YLuH4S4Cl2 (Pm); DFT-r2SCAN; ε(0): 7
Sc2MnAgC (P4/mmm), +1.5% uniaxial strain along [001]; DFT-r2SCAN; avg. transverse strain ε_T: -0.275 %
VCo3 (Pm-3m); DFT-r2SCAN (remark: without LO-TO splitting); top zone-centre optical mode: 255 1/cm
zircon-type yttrium arsenate (I41/amd, tetragonal), As_Y; r2SCAN with HSE06 band edges (remark: further charges may be stable); (2+/+) double donor level above the valence band: 0.71 eV; (2+/+) double donor level below the conduction band: 5.40 eV; (+/0) donor level above the valence band: 1.03 eV; (+/0) donor level below the conduction band: 5.08 eV